Computed values

With r2SCAN+rVV10, we obtain for monoclinic Ba2Si6P6S5 in C2 a net moment per formula unit of 0.00 μB.
With r2SCAN+rVV10, we obtain for BiScSnO5 in Cc a total magnetic moment of 0.00 μB/formula unit.
With r2SCAN+rVV10, we obtain for Cs4LiCa3Br12 in Im-3m a total spin moment per formula unit of 0.94 μB.
With r2SCAN+U, we obtain for monoclinic RbCr2F6 (rubidium chromium fluoride) in C2/m (remark: the magnetic order is undecided) a total magnetic moment per formula unit of 4.00 μB.
Calculations on tetragonal intermetallic TaNi5 in P4/mmm with DFT (r2SCAN) (remark: another spin order may be lower) yield a magnetic moment per formula unit of 1.44 μB.
With DFT (r2SCAN), we obtain for tetragonal ThW2O8 (thorium tungsten oxide) in I4/m a net moment per formula unit of 0.00 μB.
With DFT-PBE, we obtain for CsTlF4 in P4/mmm a magnetic moment per formula unit of 0.00 μB.
Calculations on monoclinic YIn7Sb24S48 in Cm with HSE06+D3 yield a magnetic moment of 0.00 μB per formula unit.